Computed values

| formula | symmetry | system | observed | functional | result |
|---|---|---|---|---|---|
| Ba₁₆LaCu₇TaTe₇O₄₈ | P4/mmm, #123 | - | - | r2SCAN+U | calculated density 6.85 g/cc; energy above the lowest-energy combination of other phases 29 meV/atom |
| MgGeSe3 | Pm | - | - | r2SCAN meta-GGA | calculated density 4.32 g/cc; energy above the lowest-energy combination of other phases 61 meV/atom; E_coh 3.36 eV per atom |
| beta-Al₂TiO₅ | Cmcm, #63 | - | density 3.62 g/cm³ (orthorhombic) | r2SCAN+rVV10 | calculated density 3.74 g/cc; energy above the lowest-energy combination of other phases 33 meV/atom; E_coh 6.67 eV per atom |
| Ba₂Zr₃O₈ | C2/m, #12 | - | - | r2SCAN meta-GGA | calculated density 5.183 g/cc; avg. NN distance r_NN 2.163 Å; lattice constant a 12.54 Å; unit cell dimension b 6.633 Å; unit-cell parameter c 5.566 Å; lattice parameter β (conventional cell) 110.6 degrees |
| gamma′-Ni₃Al | Pm3̄m, #221 | ε_biax = +1.6% in the (001) plane | unstrained Ni3Al (Pm-3m): density 7.41 g/cm³ | r2SCAN meta-GGA | calculated density 7.602 g/cc; avg. NN distance r_NN 2.489 Å; shortest Ni–neighbor distance in the first coordination shell 2.489 Å; maximum first-shell Ni–neighbour separation r_max 2.533 Å; (001) out-of-plane strain -1.987 % |
| SbSe | Pbcm, #57 | - | - | r2SCAN+rVV10 | calculated density 5.79 g/cc; E_coh 2.96 eV per atom |
| Zn₂CdS₂Se | P3m1, #156 | - | - | r2SCAN meta-GGA | calculated density 5.815 g/cc; avg. NN distance r_NN 2.601 Å; lattice constant a 3.719 Å; unit-cell parameter c 9.207 Å; average Zn-site bond length (6 nearest neighbors) 2.587 Å |
| LaV2Cu2 | I4/mmm | - | - | r2SCAN meta-GGA | calculated density 6.22 g/cc; energy above the lowest-energy combination of other phases 275 meV/atom; E_coh 4.05 eV per atom; DOS at E_F 0.54 per eV per atom |